At the r²SCAN level, V₂Rh₃Pt₃ in No. 187 shows a slope of ln(magnetic moment) vs. ln(volume) of 13.3 and a bulk modulus B of 263 GPa. According to GGA-PBEsol, the (001) surface of BaPd8P2 in C2/m (7.5 Å film) has an average DOS within approximately ±0.2 eV of the Fermi level of 0.424 states/eV per atom. At the r2SCAN+SOC level, Li₃GdSb₂ in No. 164 shows a μ_orb of Gd (spins ∥ a) of 0.019 μ_B. According to r2SCAN+rVV10, C₅H₁₁NO₂ in No. 14 has a ΔEf of -0.41 eV/atom. According to r²SCAN, CrSbTe in No. 198 (at 600 K) has a κL of 6.7 W/(m·K), a lattice contribution to thermal conductivity in the isotopically pure limit of 6.9 W/(m·K), a phonon thermal conductivity κph in grains of size 100 nm of 4.1 W/(m·K), a phononic thermal diffusivity of 4.1 mm²/s, a constant-volume heat capacity of 1.65 MJ/(m³ K) and a heat-capacity-weighted anharmonic phonon linewidth as a percentage of frequency of 1.4. According to r²SCAN, K3LiHf2S6 in C2/m has a mean K Bader volume of 20.3 Å^3, a mean Li Bader volume of 4.0 Å^3, a mean Hf Bader volume of 12.4 Å^3 and a mean S Bader volume of 31.1 Å^3. At the r²SCAN level, Ca3TaN3 in Cmcm (at 300 K) shows a κL of 5.8 W/(m·K), a lattice contribution to thermal conductivity in the isotopically pure limit of 5.8 W/(m·K), a phonon thermal conductivity κph in grains of size 100 nm of 3.7 W/(m·K), a phononic thermal diffusivity of 2.9 mm²/s, a constant-volume heat capacity of 2.01 MJ/(m³ K) and a heat-capacity-weighted anharmonic phonon linewidth as a percentage of frequency of 1.9. According to LDA+U, NaLi₂CrO₄ in No. 121 has a highest spin magnetic moment among all atomic sites of 1.069 μ_B. At the r2SCAN+U level, NiBO₃ in No. 167 shows an ε2 at 0.5 eV excluding the intraband (Drude) term of 23, an ε2 at 0.75 eV excluding the intraband (Drude) term of 16, an ε2 at 1 eV excluding the intraband (Drude) term of 11, an ε2 at 1.25 eV excluding the intraband (Drude) term of 6.5, an ε2 at 1.5 eV excluding the intraband (Drude) term of 4.0 and an ε2 at 2 eV excluding the intraband (Drude) term of 4.0. At the r²SCAN level, the (001) surface of Pt3Ga in I4/mcm (ending in half a plane of Pt over PtGa) shows a Δz of surface Pt (positive away from the slab center) of -0.32 angstrom. According to HSE, Ag₂SiP₂ in No. 122 has a calculated electronic band gap of 0.63 eV. At the r²SCAN level, Ti₄Ag₉C₃ in No. 166 shows a room-temperature resistivity of 9.0 uOhm cm. At the r2SCAN+rVV10 shifted to the HSE06 gap level, C₃₂H₂₈Cl₄CuN₆O₂ in No. 2 shows a refractive index for 589 nm light polarised at an angle of 35° to the b-axis of 1.60, a real part of the refractive index at 589 nm with the electric field 27° off the a axis of 1.81 and an index of refraction at 589 nm for light polarized 24° from the c-axis of 1.86. According to r²SCAN, TaPt8 in I4/mmm (+1.6% uniaxial strain along [100]) has a lowest zone-centre optic mode frequency (negative when imaginary) of 79.01 cm-1. At the r2SCAN+rVV10 with HSE06 band edges level, Sm-site Mg in CsSmSiS₄ in No. 19 (in the growth that favours it most) shows an E_form at the VBM (q = +1) of -0.01 eV, an E_form at the VBM (q = 0) of 1.29 eV and an E_form at the VBM (q = -1) of 2.26 eV. At the r2SCAN+rVV10 with HSE06 band edges level, P63/mmc Hf(10-10) on P63mc GaN(10-10) (remark: this method failed a lab check: a barrier's change between two metals on one substrate) shows an Ec − EF at the interface of 1.08 eV and an EF − Ev at the interface of 2.12 eV. According to r2SCAN with HSE06 band edges, interstitial Pt in cubic Y2O3 in Ia-3 (remark: further charges may be stable) has a trap level Et − Ev (4+/3+) of 1.40 eV, a trap depth Ec − Et (4+/3+) of 4.25 eV, a trap level Et − Ev (3+/2+) of 1.57 eV, a trap depth Ec − Et (3+/2+) of 4.08 eV, a trap level Et − Ev (2+/0) of 2.38 eV and a trap depth Ec − Et (2+/0) of 3.28 eV. According to r2SCAN+U+rVV10, Cs₃VCl₆ in No. 14 has a spontaneous magnetization of 0.069 T. According to r2SCAN+rVV10, PoCl₆F₂ in No. 2 has a formation energy relative to the convex hull of 116 meV/atom, a cohesive energy of 2.24 eV/atom, a ρ of 3.50 g/cc and a formation energy per atom including spin-orbit coupling of -0.825 eV/atom. According to r²SCAN, Sr₃Ni₃Ga₄ in No. 160 has a bulk modulus B of 65 GPa. At the r2SCAN with HSE06 band edges level, a vacancy on the Ge sublattice in RhGeTe in No. 61 (in the growth that favours it most) shows a formation energy with the Fermi level at midgap of 2.40 eV. According to r2SCAN+U, Sr₇CaMn₄Fe₄O₂₄ in No. 160 has an average Sr Bader charge of 1.63 e, an average Ca Bader charge of 1.65 e, an average Mn Bader charge of 2.00 e, an average Fe Bader charge of 1.97 e and an average O Bader charge of -1.20 e. At the r2SCAN+rVV10 with HSE06 band edges level, wurtz-stannite Cu₂MgSiSe₄(010) with a cubic AlP(111)A overlayer shows a hole barrier from the film into the substrate of 0.386 eV and an electron barrier from the substrate into the film of 0.534 eV. At the r2SCAN with HSE06 band edges level, interstitial H in Ge(SeO₃)₂ in No. 205 (in the growth that favours it most) shows an E_form at the VBM (q = +1) of -1.72 eV, an E_form at the VBM (q = 0) of 1.65 eV and an E_form at the VBM (q = -1) of 5.61 eV. According to HSE, CaYO(BO3) in Pnma has a calculated minimum direct band gap of 6.06 eV and a calculated band gap in the presence of spin-orbit coupling of 6.06 eV. According to r2SCAN+U, Li2PuTiF8 in I-4 has a local magnetic moment on Pu of 4.45 μ_B and a local magnetic moment on Ti of 0.78 μ_B. According to r2SCAN shifted to the HSE06 gap, LuCoH3 in Cmcm has a calculated excess of the optical onset over the energy gap of 0.49 eV, a direct absorption onset at α = 10 μm⁻¹ of 1.33 eV, a direct contribution to the absorption coefficient at 589 nm of 34 per μm and a limiting efficiency of a 0.5-micrometre-thick solar cell based on the direct absorption spectrum of 11.4 %. According to r²SCAN, RuPt₂ in No. 71 has a R(450 nm) of 74 %, a R(550 nm) of 75 %, a R(633 nm) of 76 % and a R(650 nm) of 76 %. At the PET-OMat-S (machine-learned potential) level, Mg₃HgTe₄ in No. 215 shows a lowest zone-centre optic mode frequency (negative when imaginary) of 29.04 cm-1. According to r2SCAN+rVV10, a (001)-oriented Cs₄Ba₃Bi(CO₃)₄SeF₃ surface in No. 6 has a surface formation energy of 0.36 J m-2. According to r²SCAN, ScZrCu₃ in No. 12 has a L* value of 76, an a* coordinate in CIELAB color space of 4, a color parameter b* of 3 and a CIELAB chroma C* of 5. At the r2SCAN+rVV10 level, RbHIBr in No. 6 shows a Vzz(Rb) of -0.90 ×10²¹ V/m², a ηQ(Rb) of 0.68, a magnitude of the Rb quadrupole coupling constant of 2.89 MHz, a position of the highest-frequency peak in the rubidium NQR spectrum of 1.55 MHz, a Vzz(H) of 0.54 ×10²¹ V/m² and a ηQ(H) of 0.00.